Computed values

Formula, Space group, Functional, Result
L12 Ag3Au, -, EAM (force field), unit cell volume (4 atoms) 67.25 Å³
Au2Ge2Sr, No. 139, DFT (r2SCAN), unit cell volume (Z = 2) 214.5 Å³